Calculated properties

At the r2SCAN+rVV10 level, PdBiSb (Pmn2₁, #31) shows an electrons per atom (filled shells, Pd 4d) of 9.2, a band centre from the Fermi level (filled shells, Pd 4d) of -3.79 eV, an electrons per atom (filled shells, Bi 6s) of 1.8, a band centre from the Fermi level (filled shells, Bi 6s) of -11.08 eV, an electrons per atom (filled shells, Bi 6p) of 3.1 and a band centre from the Fermi level (filled shells, Bi 6p) of -2.99 eV. According to r2SCAN meta-GGA, K₂PbF₄ (Pbam, #55) has an electrons per atom (filled shells, K 3p) of 6.0, a band centre from the valence band top (filled shells, K 3p) of -11.30 eV, an electrons per atom (filled shells, Pb 6s) of 1.9, a band centre from the valence band top (filled shells, Pb 6s) of -4.85 eV, an electrons per atom (filled shells, Pb 6p) of 0.7 and a band centre from the valence band top (filled shells, Pb 6p) of -3.29 eV. At the r2SCAN meta-GGA level, Sr₂Ir₃PdSn₄ (P4̄m2, #115) shows an electrons per atom (filled shells, Ir 5d) of 8.3, a band centre from the Fermi level (filled shells, Ir 5d) of -2.46 eV, an electrons per atom (filled shells, Pd 4d) of 9.4, a band centre from the Fermi level (filled shells, Pd 4d) of -3.35 eV, an electrons per atom (filled shells, Sn 5s) of 1.5 and a band centre from the Fermi level (filled shells, Sn 5s) of -7.92 eV. At the r2SCAN+rVV10 level, C₈H₄N₂ (Pmn2₁, #31) shows an electrons per atom (filled shells, C 2p) of 2.7, a band centre from the valence band top (filled shells, C 2p) of -4.23 eV, an electrons per atom (filled shells, H 1s) of 0.7, a band centre from the valence band top (filled shells, H 1s) of -5.06 eV, an electrons per atom (filled shells, N 2p) of 3.5 and a band centre from the valence band top (filled shells, N 2p) of -2.62 eV. At the r2SCAN+rVV10 level, BiPaS4 (C2/m) shows an electrons per atom (filled shells, S 3p) of 4.4 and a band centre from the valence band top (filled shells, S 3p) of -1.87 eV. At the r2SCAN+rVV10 level, Cs2La2US6 (C2/m) shows an electrons per atom (filled shells, U 5f) of 2.9, a band centre from the valence band top (filled shells, U 5f) of -0.73 eV, an electrons per atom (filled shells, S 3p) of 4.8 and a band centre from the valence band top (filled shells, S 3p) of -2.49 eV. At the r2SCAN meta-GGA level, Sr2Pt2Ag (Immm) shows an electrons per atom (filled shells, Pt 5d) of 9.4, a band centre from the Fermi level (filled shells, Pt 5d) of -2.79 eV, an electrons per atom (filled shells, Ag 4d) of 9.9 and a band centre from the Fermi level (filled shells, Ag 4d) of -4.92 eV. At the r2SCAN meta-GGA level, La3RhIn3Pb2 (P-62m) shows an electrons per atom (filled shells, Pb 6p) of 2.7 and a band centre from the Fermi level (filled shells, Pb 6p) of -2.18 eV. At the r2SCAN+rVV10 level, TmScIn2Te4 (P2/m) shows an electrons per atom (filled shells, Te 5s) of 1.7, a band centre from the Fermi level (filled shells, Te 5s) of -12.04 eV, an electrons per atom (filled shells, Te 5p) of 4.5 and a band centre from the Fermi level (filled shells, Te 5p) of -3.59 eV. At the r2SCAN+U level, SrYPuO₆ (P3̄1c, #163) shows an electrons per atom (filled shells, O 2p) of 4.7 and a band centre from the valence band top (filled shells, O 2p) of -1.82 eV. At the r2SCAN meta-GGA level, MgZrAl (P6̄2m, #189) shows an electrons per atom (filled shells, Zr 4d) of 3.4, a band centre from the Fermi level (filled shells, Zr 4d) of -1.48 eV, an electrons per atom (filled shells, Al 3p) of 2.7 and a band centre from the Fermi level (filled shells, Al 3p) of -2.36 eV. At the r2SCAN+rVV10 level, RbGaAl₂I₈ (P3̄, #147) shows an electrons per atom (filled shells, Rb 4p) of 6.0, a band centre from the valence band top (filled shells, Rb 4p) of -10.95 eV, an electrons per atom (filled shells, Ga 4s) of 1.9, a band centre from the valence band top (filled shells, Ga 4s) of -3.28 eV, an electrons per atom (filled shells, Ga 4p) of 1.1 and an electrons per atom (filled shells, Al 3p) of 1.8.